First-principles data

According to r2SCAN+rVV10, Na3Np2SbTe6 in C2/m has a sizes of spin moments (with spin-orbit coupling, Np) of 3.71 μB.
According to r2SCAN+rVV10, CrGeO5 in Pc has a density of 4.87 g/cm³, an energy above competing phases of 115 meV/atom and a cohesive energy of 4.82 eV/atom.
At the r2SCAN+rVV10 level, La3Sb2Te in P-3m1 shows an interband ε2 (3 eV) of 9.5 and an interband ε2 (5 eV) of 9.4.
At the AMSET without the carriers' screening of phonons (r2SCAN's bands fitted to HSE06's, with spin-orbit coupling) level, Ga2Te5 in I4/m (temperature: 600, bands: hse06, carriers: holes, doping: 19) shows a share of polar phonons in the pure crystal's scattering of holes at 600 K of 87 %, a rate at which polar phonons scatter holes in the pure crystal at 600 K of 124.7 per ps, a conductivity with 10¹⁹ holes per cm³ at 600 K by AMSET of 34 S/cm and a Seebeck coefficient with 10¹⁹ holes per cm³ at 600 K by AMSET of 482 μV/K.
According to DFT (PBEsol), a (010)-oriented surface of Mg3SSe2 in Cc (18.6 Å thick film) has a surface energy of 0.56 J/m2.
According to r2SCAN+rVV10, Ag2InSbO6 in P-1 has an energy of formation of -1.12 eV/atom.
At the HSE06 hybrid DFT level, PdAg4Sn in C2/m shows a computed band gap of 0.00 eV.
According to PBEsol+D4, AlInGaBAs4 in Pm (remark: doubtful: the gap is so narrow that the bands may be inverted) has a hole mass (harmonic mean over directions) of 0.112 m_e.
According to r2SCAN meta-GGA, Pt10CdIn in Cmmm has a lattice constant a of 4.015 Å, a lattice constant b of 12.05 Å, a lattice constant c of 7.884 Å, a density of 18.97 g/cm³, a mean distance to the nearest neighbour of 2.789 Å and a shortest distance from In to its first shell of neighbours of 2.810 Å.
According to r2SCAN+U, Ca3Cr2(SeO3)6 in R-3c has an energy above hull of 0.0 meV/atom and a density of 4.04 g/cm³.
At the r2SCAN+rVV10 level, amorphous C88H12 at 2.746 g/cm³ (remark: a learned potential made the glass) shows a Young's modulus of 505.182 GPa, a mean coordination of 3.522, a mean bond length of 1.502 Å, a formation energy of 0.492 eV/atom and a pressure of 10.393 GPa.
According to TPSS, Nb4InGaC2 in P-6m2 has a density of states within about 0.2 eV of the Fermi level of 0.439 states/eV per atom.
At the r2SCAN shifted to the HSE06 gap level, Na3La2YS6 in C2/m shows an onset of direct absorption at 1 per μm of 3.86 eV, a computed onset above band gap of 0.50 eV, an onset of direct absorption at 10 per μm of 3.93 eV, a direct absorption at 589 nm of 0.00 per μm and an efficiency of an ideal solar cell 0.5 μm thick by direct absorption of 0.3 %.
At the r2SCAN meta-GGA level, Y2Ir7 in R-3m shows a states at the Fermi level of 0.80 per eV per atom.
At the r2SCAN+rVV10 level, 3R-MoSeS in R3m shows an electron mass (in the ab plane) of 0.73 m_e and an electron mass (along c) of 0.61 m_e.
According to r2SCAN with HSE06 band edges, Zr on Nd's site in NaNdTiO4 in P4/nmm (in the growth that favours it most) (remark: further charges may be stable; The perfect crystal gains by a distortion that a defect or a carrier set off in another calculation, so it is probably unstable at 0 K, and these numbers are for the undistorted form) has a formation energy with Fermi level at valence band top (charge +1) of -2.98 eV.
At the r2SCAN meta-GGA level, Co2P in Pm shows a largest spin moment within a sphere of 1.22 μB.
According to r2SCAN meta-GGA, MnCo5 in C2/m has a resistivity times mean free path along worst axis of 9.28 ×10⁻¹⁶ Ω m² and a spin polarisation of current of 60 %.
At the r2SCAN+U+rVV10 level, Rb2CaMnBr6 in R-3 shows a nearest neighbours (Mn–Br) of 2.68 Å, a nearest neighbours (Ca–Br) of 2.84 Å and a nearest neighbours (Rb–Br) of 3.44 Å.
According to r2SCAN meta-GGA, a substitutional tantalum impurity at the titanium site in pseudobrookite MgTi2O5 (1-in-12 replacement) has a substitution energy of 1.10 eV.
At the DFT-LDA level, MnPbSeTe in Pmn2_1 (remark: not the ground state) shows a volume of 27.9 Å³/atom.
At the r2SCAN+U level, Co6OF11 in Amm2 shows an effective density of valence states at 300 K of 1.3e+21 per cm³, a distance to the next valence band of its spin of 0.00 eV and a distance to the valence top of the other spin of 0.06 eV.
At the HSE06 hybrid DFT level, the (110) surface of NiSb2O4 in P42/mbc (ending in O over Sb and O, from the bulk band edges) shows a surface ionization energy of 7.01 eV.
At the DD-RSH-CAM level, KInO2 in P63/mmc shows an onset of strong absorption (10 per μm) of 5.814 eV, a reflectance at 589 nm of 7.853 %, a refractive index at 589 nm of 1.779, an extinction coefficient at 589 nm of 0.000, a refractive index at 193 nm of 2.129 and an extinction coefficient at 193 nm of 0.310.